First-principles data

At the r²SCAN+rVV10 level, amorphous Si0.611C0.389:H (10 at.% H, density 2.130 g/cm³) (remark: a learned potential made the glass) shows a S_vib at T = 300 K of 1.49 k_B per atom and a zero-point energy per atom of 103 meV per atom.
At the r²SCAN+rVV10 level, amorphous As–Te (47 at.% As and 53 at.% Te) (remark: a learned potential made the glass) shows a S_vib at T = 300 K of 5.53 k_B per atom and a zero-point energy per atom of 21.4 meV per atom.
According to r²SCAN+rVV10, amorphous Ge25Sb18Se57 (remark: a learned potential made the glass) has a S_vib at T = 300 K of 5.05 k_B per atom and a zero-point energy per atom of 25.1 meV per atom.
At the r²SCAN+rVV10 level, amorphous TiTaBiOx (Ti:Ta:Bi = 56:25:19) (remark: a learned potential made the glass) shows a S_vib at T = 300 K of 2.42 k_B per atom and a zero-point energy per atom of 69.9 meV per atom.
According to r²SCAN+rVV10, amorphous Ge34Sb12Te54 (remark: a learned potential made the glass) has a S_vib at T = 300 K of 5.68 k_B per atom and a zero-point energy per atom of 19.6 meV per atom.
According to r²SCAN+rVV10, amorphous BiWOx (Bi:W = 67:33) (remark: a learned potential made the glass; the cells have voids) has a S_vib at T = 300 K of 3.21 k_B per atom and a zero-point energy per atom of 59.9 meV per atom.
At the r²SCAN+rVV10 level, amorphous Si0.34C0.3N0.36:H (50 at.% H, density 1.943 g/cm³) (remark: a learned potential made the glass) shows a S_vib at T = 300 K of 1.052 k_B per atom and a zero-point energy per atom of 204 meV per atom.
According to r2SCAN, amorphous Co–Zr–Ge–B (73 at.% Co, 9 at.% Zr, 13 at.% Ge and 5 at.% B) (remark: a learned potential made the glass) has a S_vib at T = 300 K of 3.64 k_B per atom and a zero-point energy per atom of 37.3 meV per atom.
At the r²SCAN+rVV10 level, amorphous ZrHfAlYOx (Zr:Hf:Al:Y = 36:26:23:15) (remark: a learned potential made the glass) shows a S_vib at T = 300 K of 2.24 k_B per atom and a zero-point energy per atom of 71.4 meV per atom.
According to r²SCAN+rVV10, amorphous Ge–Te–Se (18 at.% Ge, 44 at.% Te and 38 at.% Se) (remark: a learned potential made the glass) has a S_vib at T = 300 K of 5.46 k_B per atom and a zero-point energy per atom of 22.9 meV per atom.
At the r²SCAN+rVV10 level, amorphous aluminum zirconium oxide (Zr/(Al+Zr) = 0.16) (remark: a learned potential made the glass) shows a S_vib at T = 300 K of 1.67 k_B per atom and a zero-point energy per atom of 87.2 meV per atom.
At the r²SCAN+rVV10 level, amorphous SiCN (atomic ratio Si:C:N = 78:13:9, density 2.483 g/cm³) (remark: a learned potential made the glass) shows a S_vib at T = 300 K of 2.00 k_B per atom and a zero-point energy per atom of 75.2 meV per atom.
According to r²SCAN+rVV10, amorphous Si47N43O10 at 2.877 g/cm³ (remark: a learned potential made the glass) has a S_vib at T = 300 K of 1.36 k_B per atom and a zero-point energy per atom of 103 meV per atom.
According to r²SCAN+rVV10, amorphous Zr53Al36Ta11 oxide (remark: a learned potential made the glass) has a S_vib at T = 300 K of 2.04 k_B per atom and a zero-point energy per atom of 75.9 meV per atom.
According to r2SCAN, amorphous Fe–Cr–P (77 at.% Fe, 5 at.% Cr and 18 at.% P) (remark: a learned potential made the glass) has a S_vib at T = 300 K of 3.44 k_B per atom and a zero-point energy per atom of 39.3 meV per atom.
At the r²SCAN+rVV10 level, amorphous B0.342C0.658:H (27 at.% H, density 2.213 g/cm³) (remark: a learned potential made the glass; the glass is under strong stress) shows a S_vib at T = 300 K of 0.636 k_B per atom and a zero-point energy per atom of 191 meV per atom.
At the r²SCAN+rVV10 level, amorphous SiPAlOx (Si:P:Al = 60:30:10) (remark: a learned potential made the glass) shows a S_vib at T = 300 K of 1.76 k_B per atom and a zero-point energy per atom of 105 meV per atom.
At the r²SCAN+rVV10 level, amorphous Ge–Te–Se (8 at.% Ge, 42 at.% Te and 50 at.% Se) (remark: a learned potential made the glass) shows a S_vib at T = 300 K of 5.62 k_B per atom and a zero-point energy per atom of 21.4 meV per atom.
According to r²SCAN+rVV10, amorphous Si-Mg-B-Ca-O-N (cation ratio Si:Mg:B:Ca = 54:27:10:9, N/(N+O) = 0.23) (remark: a learned potential made the glass) has a S_vib at T = 300 K of 1.68 k_B per atom and a zero-point energy per atom of 98.0 meV per atom.
According to r²SCAN+rVV10, amorphous tantalum hafnium oxide (Hf/(Ta+Hf) = 0.09) (remark: a learned potential made the glass) has a S_vib at T = 300 K of 2.45 k_B per atom and a zero-point energy per atom of 71.4 meV per atom.
At the r²SCAN+rVV10 level, amorphous Ge–As–Se (42 at.% Ge, 24 at.% As and 34 at.% Se) (remark: a learned potential made the glass) shows a S_vib at T = 300 K of 4.62 k_B per atom and a zero-point energy per atom of 28.0 meV per atom.
At the r2SCAN level, amorphous Fe–Ga–P (74 at.% Fe, 5 at.% Ga and 21 at.% P) (remark: a learned potential made the glass) shows a S_vib at T = 300 K of 3.45 k_B per atom and a zero-point energy per atom of 39.7 meV per atom.
According to r²SCAN+rVV10, amorphous As32Ge10S58 (remark: a learned potential made the glass) has a S_vib at T = 300 K of 3.99 k_B per atom and a zero-point energy per atom of 38.6 meV per atom.
According to r²SCAN+rVV10, amorphous Hf-Si-O-N (cation ratio Hf:Si = 62:38, N/(N+O) = 0.5) (remark: a learned potential made the glass) has a S_vib at T = 300 K of 2.10 k_B per atom and a zero-point energy per atom of 83.0 meV per atom.
At the r²SCAN+rVV10 level, amorphous C:H (44 at.% H, density 2.476 g/cm³) (remark: a learned potential made the glass; the glass is under strong stress) shows a S_vib at T = 300 K of 0.370 k_B per atom and a zero-point energy per atom of 249 meV per atom.
At the r²SCAN+rVV10 level, amorphous Ge–As–Se (13 at.% Ge, 42 at.% As and 45 at.% Se) (remark: a learned potential made the glass) shows a S_vib at T = 300 K of 4.80 k_B per atom and a zero-point energy per atom of 27.8 meV per atom.
According to r²SCAN+rVV10, amorphous HfNbScZrOx (Hf:Nb:Sc:Zr = 62:23:10:5) (remark: a learned potential made the glass) has a S_vib at T = 300 K of 2.37 k_B per atom and a zero-point energy per atom of 69.1 meV per atom.
At the r²SCAN+rVV10 level, amorphous As39Ge24Se37 (remark: a learned potential made the glass) shows a S_vib at T = 300 K of 4.67 k_B per atom and a zero-point energy per atom of 28.3 meV per atom.
At the r²SCAN+rVV10 level, amorphous Sn79Al21 oxide (remark: a learned potential made the glass) shows a S_vib at T = 300 K of 2.20 k_B per atom and a zero-point energy per atom of 73.1 meV per atom.
At the r²SCAN+rVV10 level, amorphous B0.6N0.4:H (35 at.% H, density 1.960 g/cm³) (remark: a learned potential made the glass) shows a S_vib at T = 300 K of 0.708 k_B per atom and a zero-point energy per atom of 196 meV per atom.
According to r²SCAN+rVV10, amorphous Sb–Te–Se (36 at.% Sb, 39 at.% Te and 25 at.% Se) (remark: a learned potential made the glass) has a S_vib at T = 300 K of 5.85 k_B per atom and a zero-point energy per atom of 18.5 meV per atom.
According to r²SCAN+rVV10, amorphous ZnAlInSnOx (Zn:Al:In:Sn = 32:31:28:9) (remark: a learned potential made the glass) has a S_vib at T = 300 K of 2.38 k_B per atom and a zero-point energy per atom of 70.3 meV per atom.